| Crystal | Symmetry | System | Functional | Frequency at 50% cumulative lattice thermal conductivity [cm^-1] | Frequency at 90% cumulative lattice thermal conductivity [cm^-1] |
|---|---|---|---|---|---|
| Zr3GeO8 | No. 121 | at 600 K | DFT-r2SCAN | 94 | 359 |
| Dy2NiMnO6 | P21/c | at 300 K | r2SCAN+U | 58 | 195 |
| Pt2AlCrO8 | Immm | at 600 K | DFT-r2SCAN | 108 | 230 |
| BaYAgS3 | No. 63 | at 600 K | DFT-r2SCAN | 45 | 140 |